crystal; space group; functional; result
monoclinic palladium copper silver bromide Pd₂CuAgBr₁₂; C2/m; r²SCAN+D3(BJ); "unit cell volume 889.1 Å³; number of atoms in the cell 32"
monoclinic strontium zinc palladium oxide Sr₈Zn₁₅PdO₂₄; Pm; hybrid DFT (HSE06); "unit cell volume 597.6 Å³; number of formula units Z 1"
SbS2F6; P21/c; r²SCAN+rVV10; unit cell volume (Z = 4) 559.8 Å³
vacancy-ordered double perovskite Cs₂PtI₆; -; DFT-PBE; "unit cell volume 1630 Å³; number of atoms in the cell 36"